Crystal	Symmetry	System	Theory	Remark	Result
ordered In0.875Al0.125Sb	F-43m	-	r²SCAN+rVV10	-	mean coefficient of linear thermal expansion at 1000 K 5.6 10⁻⁶/K; mean coefficient of linear thermal expansion at 1300 K 5.6 10⁻⁶/K
Al4IrNiY2	Amm2	-	r2SCAN	-	imaginary part of the dielectric constant due to interband transitions at 0.5 eV 59; imaginary part of the dielectric constant due to interband transitions at 0.75 eV 30; imaginary part of the dielectric constant due to interband transitions at 1 eV 21; imaginary part of the dielectric constant due to interband transitions at 1.25 eV 22; imaginary part of the dielectric constant due to interband transitions at 1.5 eV 25; imaginary part of the dielectric constant due to interband transitions at 2 eV 17
AuLiF4	C2/c	-	r2SCAN	-	ηQ(Li) 0.95; absolute value of eQV_zz/h at the lithium nucleus 0.039 MHz; highest Li NQR frequency 0.022 MHz
CuBSSe	Cc	-	GLLB-SC	-	calculated VBM–CBM gap 2.6 eV
PtRb4P2	R-3m	-	r²SCAN+rVV10 shifted to the HSE06 gap	-	refractive index in the long-wavelength limit 2.49; electronic dielectric constant 6.22; static electronic birefringence 0.988; Δn(589 nm) 5.744; direct optical absorption onset E_onset at 1 μm⁻¹ 1.10 eV
antiperovskite AlPr3C	-	-	r2SCAN	-	imaginary part of the dielectric constant due to interband transitions at 0.5 eV 30; imaginary part of the dielectric constant due to interband transitions at 0.75 eV 34; imaginary part of the dielectric constant due to interband transitions at 1 eV 21; imaginary part of the dielectric constant due to interband transitions at 1.25 eV 16; imaginary part of the dielectric constant due to interband transitions at 1.5 eV 16; imaginary part of the dielectric constant due to interband transitions at 2 eV 21
LaCuOSe	P4/nmm	-	r²SCANh	-	formation enthalpy -2.3 eV atom⁻¹
ordered Cd0.25Zn0.75Te	Pm	-	PBEsol	-	lowest optical phonon frequency at Γ (imaginary shown as negative) 30.69 cm-1
amorphous AlN	-	C on the N site, average over sites	HSE06	this method failed its lab check in oxides; a learned potential made the glass	defect U_eff, charge state +1 0.69 eV; defect U_eff, charge state 0 -0.01 eV
AgCrSnS4	Imma	(110) surface, ending in half a plane of Ag over S	r2SCAN	-	filled surface-state level above Ev 0.26 eV; directionally averaged tensile surface stress 1.0 N/m
MnBeTe2	I-42d	-	RS-DDH	-	magnetic moment 0.0 Bohr magnetons per atom
CaRuRhAs2	I-4m2	-	r2SCAN	-	absorptive part ε2 of the interband dielectric function averaged from 800 to 2500 nm 19